Calculated properties

1L-WSi2N4/Zn (0001) by r2SCAN+rVV10 → unrelaxed work of separation 0.363 J/m², spacing 3.41 Å, work function of the contact 4.18 eV, change of vacuum level on adding the sheet -0.358 eV
Nb4InC2N (P-6m2) by r²SCAN → nearest neighbours (Nb–C) 2.15 Å, nearest neighbours (Nb–N) 2.32 Å, nearest neighbours (Nb–In) 3.07 Å
MnTi5 (No. 123) by r²SCAN → mean interband ε2 from 800 to 2500 nm 45
melt-quenched amorphous In0.87W0.13O1.69 by r2SCAN+rVV10 (remark: a learned potential made the glass; this method failed its lab check; its conductivities tend to be low) → Allen-Feldman thermal conductivity (100 K) 0.425 W/(m K), Allen-Feldman thermal conductivity (150 K) 0.554 W/(m K), Allen-Feldman thermal conductivity (200 K) 0.643 W/(m K), Allen-Feldman thermal conductivity (250 K) 0.703 W/(m K), Allen-Feldman thermal conductivity (400 K) 0.796 W/(m K), Allen-Feldman thermal conductivity (500 K) 0.823 W/(m K)
CuGdO2 (No. 166), temperature: 300, mass of: Cu, mass: 197.0 by Boltzmann equation in PET-OMat, on a structure that the potential relaxed and DFT didn't, with Cu's mass set to 197 (remark: without scattering by spins) → lattice thermal conductivity along b at 300 K by the Boltzmann equation in a learned potential, with one element's mass changed 9.53 W/(m K), lattice thermal conductivity along c at 300 K by the Boltzmann equation in a learned potential, with one element's mass changed 14.51 W/(m K)
HfPdPtAu (I-4m2) by r²SCAN → mean Bader basin volume (Hf) 12.2 Å³, mean Bader basin volume (Pd) 16.3 Å³, mean Bader basin volume (Pt) 19.3 Å³, mean Bader basin volume (Au) 18.5 Å³
PtRh5Fe2 (No. 139), -1.5% biaxial strain in the (001) plane by r²SCAN → net moment 1.04 μB/atom
Sm5Ir2Tl (I4/mcm) by r2SCAN, quasi-harmonic to first order → mean linear thermal expansion at 300 K by r2SCAN 13.6 10⁻⁶/K, mean linear thermal expansion from 300 to 1000 K by r2SCAN 13.9 10⁻⁶/K, mean Grüneisen parameter at 300 K by r2SCAN 1.46, thermal pressure coefficient at 300 K by r2SCAN 2.27 MPa/K
Hg2CsBr4 (No. 1) by r2SCAN+rVV10 → energy above hull 54 meV/atom, cohesive energy 2.10 eV/atom, density 5.51 g/cm³, formation energy with spin-orbit coupling -0.931 eV/atom
CuCdInSe3 (I-42d) by HSE06 → theoretical least direct gap 0.92 eV, theoretical band gap with spin-orbit coupling 0.83 eV
Ni4Co3Fe3 (No. 156) by SevenNet-0 (machine-learned potential) → shear modulus (Hill average) 55.74 GPa, Young's modulus (Hill average) 147.7 GPa, elastic constant C11 192.8 GPa, elastic constant C12 97.96 GPa, elastic constant C13 93.63 GPa, elastic constant C33 340.7 GPa
Cu2IrZr3 (No. 65) by r²SCAN → interband ε2 (0.5 eV) 64, interband ε2 (0.75 eV) 54, interband ε2 (1 eV) 51, interband ε2 (1.25 eV) 35, interband ε2 (1.5 eV) 30, interband ε2 (2 eV) 16
CaCrO4 (I41/a) by r²SCAN → mean Bader basin volume (Ca) 11.8 Å³, mean Bader basin volume (Cr) 6.6 Å³, mean Bader basin volume (O) 13.9 Å³
ordered Sr2SnSi0.5Ge1.5 (No. 8) by r²SCAN → density 4.950 g/cm³, mean distance to the nearest neighbour 2.864 Å, lattice constant a 7.976 Å, lattice constant b 9.366 Å, lattice constant c 7.744 Å, β of the conventional cell 104.8 °
ordered Sn0.5Ge0.5Se2 (No. 112) by r2SCAN+rVV10 and r2SCAN → electron Frohlich coupling 0.519, electron polaron binding 10 meV, electron polaron mass 0.19 m_e, hole Frohlich coupling 0.840, hole polaron binding 16 meV, hole polaron mass 0.48 m_e
ordered In0.5Ga0.5F3 (No. 148) by HSE06 → theoretical least direct gap 7.13 eV
URh2O6 (No. 136) by r²SCAN → highest phonon frequency 728 cm-1, mean phonon frequency 372 cm-1, Debye temperature of the mean phonon frequency 714 K, widest phonon gap 75 cm-1, zero point energy 69.2 meV/atom, isochoric specific heat at 298 K 0.312 J/(g K)
Sc8P3S4 (No. 12), neutral vacant scandium site (next to 3 P and 3 S), 30-atom cell, from the pure elements by r2SCAN+rVV10 (remark: doubtful: it includes the strain energy of another functional's geometry) → defect formation energy 3.30 eV
lithium hexatitanate (No. 12), erbium incorporated on the lithium sublattice by HSE06 (remark: further charges may be stable; 4f levels left out) → transition level above valence band (+2/+1) 4.01 eV, transition level below conduction band (+2/+1) 0.62 eV
SnZnYb (No. 186) by r²SCAN → nearest neighbours (Zn–Sn) 2.75 Å, nearest neighbours (Yb–Zn) 3.01 Å
ScAgTe2 (No. 164), p-type conduction by r2SCAN+SOC (remark: The undoped crystal's own electrons and holes change the coefficient by 10 μV/K or more up to 10¹⁸ per cm³ at 300 K, up to 10¹⁹ at 600 K and up to 10²⁰ at 900 K, and the second set's often at heavier doping and lower temperature too. Those values hang on the gap, and on giving electrons and holes the same relaxation time. r2SCAN usually makes a gap too narrow. HSE06 gives these bands a gap of 0.52 eV) → Seebeck coefficient at 900 K (doping 1e+18 per cm³) 33 μV/K, Seebeck coefficient at 900 K (doping 1e+19 per cm³) 68 μV/K, Seebeck coefficient at 900 K (doping 1e+20 per cm³) 142 μV/K
MgCu2SiSeS3 (No. 8) by HSE06 → theoretical least direct gap 2.68 eV, density 3.74 g/cm³, energy above competing phases 7 meV/atom
NiCuI4 (No. 5) by r2SCAN+U+rVV10 → states at the Fermi level 0.75 per eV per atom
GeSi5 (No. 156), -1.2% uniaxial strain along [11-20] by LDA → energy relative to the unstrained cell 1.554 meV/atom, uniaxial stress, positive in tension -2.053 GPa
ordered Cs0.5K0.5NaSe (No. 99) by r2SCAN+rVV10 → mean electron mass 0.28 m_e
nickel orthotellurate (No. 206) by r2SCAN+U → density 6.16 g/cm³, energy above competing phases 34 meV/atom
PtIrLa2 (No. 38) by r²SCAN → mean interband ε2 from 800 to 2500 nm 15
VCl2F (No. 12) by r2SCAN+U+rVV10 → mean electron mass 8.60 m_e
CrHgCsBr6 (No. 149) by r2SCAN+U+rVV10 → volume 36.7 Å³/atom
Ca (111)/B-terminated VB2 (0001) (aluminium diboride type) by r2SCAN+rVV10 → work of separation 3.36 J/m², work of adhesion (at most twice the metal's surface energy) 1.12 J/m², contact angle 0 degrees, spacing 2.04 Å
MgI2 (R-3m), sheet, 3 layers by HSE06+D3 → cleavage energy 0.14 J/m2
La2NiO3F2 (Cccm), (010) surface, ending in half a plane of O over F, from the bulk band edges by r2SCAN+U → surface ionization energy 5.89 eV